Computed values

compound; symmetry; case; method; remark; result; experiment
C14H8O2; P21/c; -; r²SCAN+rVV10; -; energy separation between the two highest valence bands 0.00 eV; -
cubic perovskite BaNbO3; No. 221; at 600 K; r2SCAN; -; "median mean free path Λ of thermal energy carriers 8.3 nm; median phonon group velocity (heat-carrying modes) 3.2 km s⁻¹; τ_median of heat-conducting phonons 4.3 ps"; -
a-(SnO2)0.67(ZnO)0.33; -; -; r²SCAN+rVV10; "a learned potential made the glass; this method failed its lab check; its conductivities tend to be low"; "AF thermal conductivity at room temperature 0.792 W/m-K; thermal diffusivity at room temperature 0.314 mm²/s"; -
monoclinic CaMg3In2; No. 12; -; r2SCAN; -; "stiffness coefficient c11 70.1 GPa; stiffness coefficient c12 28.8 GPa; stiffness coefficient c13 21.8 GPa; stiffness coefficient c22 75.0 GPa; stiffness coefficient c23 24.5 GPa; stiffness coefficient c33 62.3 GPa"; -
triclinic CuHg2NiF8; No. 2; -; r²SCAN+U; -; "n(F 2p) per atom summed over filled states 5.7; occupied F 2p band centre relative to the VBM -2.92 eV"; -
hexagonal AlCu; No. 191; -2.4% uniaxial strain along [1-100]; EAM (force field); -; frequency of the lowest Γ-point optical mode (negative values denote imaginary frequencies) 105.6 cm-1; -
orthorhombic MgSeO4; No. 63; Li-on-Mg substitution; r²SCAN with HSE06 band edges; further charges may be stable; "zero-phonon energy for electron capture at a centre of charge 0 3.69 eV; relaxation energy E_rel (electron capture, initial charge 0) 1.27 eV; avg. phonon energy (e⁻ capture at q = 0) 78 meV; lower bound on the HR factor for electron capture at charge 0 16.3; classical energy barrier to non-radiative electron capture by the defect in charge state 0 1.15 eV; PL band maximum ħω_max for radiative capture of a CBM electron in charge state 0 2.42 eV"; -
orthorhombic Cs2AgNbSe4; No. 70; -; r²SCAN+rVV10; -; "highest phonon frequency ω_max 323 cm-1; highest LO phonon frequency at Γ 323 cm-1; first moment of the normalized phonon density of states 119 cm-1; Debye temperature from the mean lattice vibrational frequency 228 K; largest frequency gap in the phonon band structure 71 cm-1; zero-point energy 22.1 meV/atom"; -
tetragonal Zr5Zn4Al; No. 123; -; r2SCAN; -; "imaginary part of the dielectric constant due to interband transitions at 3 eV 16; imaginary part of the dielectric constant due to interband transitions at 5 eV 6.7"; -
tetragonal BaSr3Pt; No. 107; -; r²SCAN+rVV10; -; "width of the hyperbolic region 0.00 eV; mean ε2 over 800–2500 nm (interband only, no Drude term) 31"; -
a-(HfO2)0.388(ZrO2)0.362(La2O3)0.131(Nb2O5)0.119; -; -; r²SCAN+rVV10; a learned potential made the glass; "harmonic specific heat at 500 K 0.418 J/g·K; harmonic specific heat at 600 K 0.431 J/g·K"; -
Y2PdGe3; Pmm2; -; r2SCAN; -; bulk resistivity times mean free path along the axis where the product is largest 32.0 ×10⁻¹⁶ Ω m²; -
hexagonal TiNb4S8; No. 194; -; r2SCAN; -; "volume magnetization μ0M 0.009 T; Fermi-level spin polarization 67 %"; -
HoNiSb2; P4/nmm; -; r2SCAN; -; "imaginary part of the dielectric constant due to interband transitions at 3 eV 11; imaginary part of the dielectric constant due to interband transitions at 5 eV 8.7"; -
Ca2Pt2Pd2P3; I-4m2; neutral Ca-on-Pt antisite, 36-atom cell; MS2; -; DOS near EF (about ±0.4 eV) 0.348 states/eV per atom; -
tetragonal Mg3W5Ag2; No. 129; -; r2SCAN; -; "density 11.65 g/cm^3; ΔE vs. competing phases 33 meV/atom"; -
orthorhombic BaSrMgAs2; No. 36; -; r²SCAN+rVV10; -; "r.m.s. amplitude of vibration of barium parallel to the a axis at 298 K 0.098 Å; u_rms(Ba) along b at 298 K 0.119 Å; root-mean-square displacement of barium along the c axis at 298 K 0.095 Å; r.m.s. amplitude of vibration of strontium parallel to the a axis at 298 K 0.109 Å; u_rms(Sr) along b at 298 K 0.104 Å; root-mean-square displacement of strontium along the c axis at 298 K 0.113 Å"; -
cubic Kr; No. 225; at 2 GPa; r2SCAN; -; median photon energy hν for optical transitions 13.38 eV; -
tetragonal HgSbF6; No. 132; -; r²SCAN shifted to the HSE06 gap; -; "refractive index at 589 nm (E ⊥ c) 0.94; RI at 589 nm (along c) 0.23"; -
hexagonal Mg2Ga; No. 190; -; r2SCAN; -; "electron–phonon coupling constant λ 0.46; relative contribution of the three lowest phonon branches to λ 29 %; superconducting transition temperature 0.49 K; superconducting Tc from anisotropic theory 0.68 K; superconducting transition temperature from the McMillan formula 0.63 K; superconducting transition temperature from the Allen–Dynes formula 0.64 K"; -
tetragonal Ti4FeCo; No. 123; -; r2SCAN; -; "Ti 3d projected DOS at the Fermi level (states/eV per Ti atom) 0.91; Fe 3d projected DOS at the Fermi level (states/eV per Fe atom) 0.69; Co 3d projected DOS at the Fermi level (states/eV per Co atom) 0.36"; -
tetragonal Fe4In4Th8As3PO20; No. 99; -; r2SCAN; -; "G-modulus 49 GPa; modulus of elasticity 132 GPa"; -
Sn3S4; C2/m; -; GW (G0W0 from r²SCAN); -; calculated bandgap energy 0.81 eV; -
SiO2; C2/c; -; r²SCAN shifted to the HSE06 gap; -; "long-wavelength refractive index 1.39; electronic contribution to the dielectric constant 1.93; index of refraction at 589 nm 1.39; Δn(λ → ∞) 0.002; Δn at 589 nm 0.002; Abbe number Vd 87"; "SiO2 (amorphous): electronic permittivity 2.13; SiO2 (phase not stated): size of the birefringence 0.009; SiO2 (quartz, P3121): refractive index 1.55 (average index)"
Ag2MgSnS4; I-4; holes; HSE06 + SOC; -; "maximum PF/τ at room temperature 11 ×10¹⁰ W/(m K² s); maximum PF/τ at 600 K 30 ×10¹⁰ W/(m K² s); maximum PF/τ at 900 K 45 ×10¹⁰ W/(m K² s)"; -
rhombohedral In12Sn6Bi; No. 166; -; r2SCAN; -; "C_abs/V of a small sphere in water (400–700 nm) 7.0 μm²/μm³; C_abs/V of a small sphere in water (700–1350 nm) 1.8 μm²/μm³"; -
Rh2Ga9; P21/c; -; r2SCAN; -; "mean atoms-in-molecules (AIM) charge on Rh -1.01 e; mean atoms-in-molecules (AIM) charge on Ga 0.22 e"; -
rhombohedral SnGe5Si2; No. 160; -; PET-MAD-S 1.6 (machine-learned potential); -; frequency of the lowest Γ-point optical mode (negative values denote imaginary frequencies) 47.89 cm-1; -
(0001) hexagonal ZrFe6P4 surface; No. 187; terminated by ZrFe3P over Fe3P3 and, on the other side, terminated by Fe3P3 over ZrFe3P; r2SCAN; -; "mean E_surf 2.25 J/m^2; mean direction-averaged surface stress (tensile positive) -1.1 N/m"; -
tetragonal Sc2TeO6; No. 136; Sc vacancy; r²SCAN with HSE06 band edges; further charges may be stable; "E(+3/+1) - E_VBM 0.10 eV; E_CBM - E(+3/+1) 4.25 eV; E(+1/−2) - E_VBM 1.05 eV; E_CBM - E(+1/−2) 3.30 eV; E(−2/−3) - E_VBM 1.43 eV; E_CBM - E(−2/−3) 2.91 eV"; -
BaCaPdAu; R3m; -; r2SCAN; -; "Ca quadrupolar coupling magnitude 4.69 MHz; highest zero-field quadrupole resonance frequency of the Ca nuclei 1.00 MHz"; -
Cd2SeS; P-4m2; interstitial S, in the growth that favours it most; r²SCAN+rVV10 with HSE06 band edges; -; "energy of formation for net charge +2 with the electron chemical potential at the VBM 0.99 eV; energy of formation for net charge +1 with the electron chemical potential at the VBM 0.96 eV; energy of formation for net charge 0 with the electron chemical potential at the VBM 1.44 eV; energy of formation for net charge -1 with the electron chemical potential at the VBM 4.11 eV; energy of formation for net charge -2 with the electron chemical potential at the VBM 5.93 eV"; -